Simulation summary

U2Fe3Al [P63/mmc] | r2SCAN (remark: doubtful) | B_0 107 GPa
ordered LiNbSe1.5S0.5 [P3m1] | PET-OMAD-S (machine-learned potential) | B_0 70 GPa
Cu2CaSiS3Se [Cm] | r2SCAN | B_0 67 GPa
ordered Pt3In0.5Al0.5 [P4/mmm] | r2SCAN | B_0 231 GPa
LiCu2Sn [P63/mmc] | r2SCAN | B_0 86 GPa
TaI3Br [C2/m] | LDA | B_0 24 GPa
BiZn2VO6 [P-1] | r2SCAN | B_0 83 GPa
BaTe3O7 [P21/c] | r2SCAN | B_0 38 GPa